tetragonal Mg3La4Ge (space group P4/mmm) (+0.5% biaxial strain in the (110) plane) was studied in r2SCAN, where its ε_zz (z normal to the (110) plane) equals -0.279 %.